First-principles data

We ran r²SCAN+U on FeO2 (I-42d, #122) and found that its ρ is 3.31 g/cm3 and its energy relative to competing phases is 449 meV atom⁻¹.

When V2Ti4C3N3 (P3m1, #156) is calculated with DFT (r2SCAN), the ρ is 5.272 g/cm3, the average nearest-neighbour interatomic distance is 2.130 Å, the lattice parameter a is 2.895 Å, the cell length c is 16.12 Å and the ⟨d⟩ from the Ti site to its 6 NNs is 2.161 Å.

When BiMn2SbO6 (Pnma, #62) is calculated with r²SCAN+U, the ρ is 5.93 g/cm3 and the energy relative to competing phases is 136 meV atom⁻¹.

We ran DFT-PBEsol on Ti3AlC2 (P63/mmc, #194) and found that its ρ is 4.33 g/cm3, its energy relative to competing phases is -9 meV atom⁻¹ and its DOS(EF) is 0.30 per eV per atom. Measurements on it find a density of 4.2 g/cm³ (312 MAX phase).

When InAs (P42/mnm, #136) is calculated with r²SCAN+rVV10, the ρ is 5.31 g/cm3 and the crystal binding energy relative to isolated atoms is 3.13 eV/atom. In experiments on InAs (cubic, F-43m), the density is 5.67 g/cm³ (298 K). In experiments on InAs (zincblende, F-43m), the cohesive energy is 600 kJ/mol (heat of atomization at 298 K, from thermochemical data).

When GdZrO4 (P21/c, #14) is calculated with DFT (r2SCAN), the ρ is 6.68 g/cm3, the energy relative to competing phases is 118 meV atom⁻¹ and the crystal binding energy relative to isolated atoms is 6.85 eV/atom.

When Tm3Cu4Ge4 (Immm, #71) is calculated with DFT (r2SCAN), the ρ is 9.40 g/cm3, the energy relative to competing phases is -36 meV atom⁻¹ and the DOS(EF) is 0.19 per eV per atom.

We ran rev-vdW-DF2 on Sr2NiO2Br2 (I4/mmm) (spins alternating (101) planes) and found that its ρ is 5.161 g/cm3 and its average nearest-neighbour interatomic distance is 2.471 Å.

We ran r²SCAN+rVV10 on SiSTe (P2/m, #10) and found that its ρ is 4.494 g/cm3, its average nearest-neighbour interatomic distance is 2.450 Å, its lattice parameter a is 6.096 Å, its lattice parameter b is 3.522 Å, its cell length c is 6.539 Å and its angle between the a and c axes of the conventional cell is 98.81 deg.

When Ca2CoSi2O7 (P-421m) is calculated with r²SCAN+U, the ρ is 3.33 g/cm3 and the energy relative to competing phases is 15 meV atom⁻¹.

We ran DFT (r2SCAN) on ScCuSn2 (Cmcm, #63) and found that its ρ is 6.69 g/cm3.

When Ca2NiWO6 (Fm-3m, #225) is calculated with r²SCAN+U, the ρ is 5.90 g/cm3 and the energy relative to competing phases is 106 meV atom⁻¹.

When ScAlIr2 (P4/mmm, #123) is calculated with DFT-PBEsol, the ρ is 12.86 g/cm3, the average nearest-neighbour interatomic distance is 2.676 Å, the average distance d_avg from Sc to the 8 nearest atoms is 2.676 Å and the average distance d_avg from Al to the 8 nearest atoms is 2.676 Å.

When a-Al2O3-ZnO-SiO2 (molar ratio 32.5:53:14.6) is calculated with r²SCAN+rVV10 (remark: a learned potential made the glass), the mass density is 3.807 g/cm3, the elastic modulus is 107.585 GPa, the average coordination number of the cations is 4.220, the average bond length is 1.850 Å and the formation energy per atom is -2.612 eV/atom.

We ran DFT (r2SCAN) on Ni13Ga3Ge6 (P3121, #152) and found that its ρ is 8.87 g/cm3, its energy relative to competing phases is 4 meV atom⁻¹, its crystal binding energy relative to isolated atoms is 4.50 eV/atom and its DOS(EF) is 0.42 per eV per atom. When it is measured, the density is 8.74 g/cm³ (X-ray density, X-ray diffraction).

We ran DFT-PBEsol on LiCN (R3m) and found that its ρ is 1.301 g/cm3, its average nearest-neighbour interatomic distance is 1.494 Å, its lattice parameter a is 3.480 Å, its cell length c is 12.04 Å and its ⟨d⟩ from the Li site to its 6 NNs is 2.339 Å. In experiments on LiCN (orthorhombic, Pnma), the density is 1.0755 g/cm³.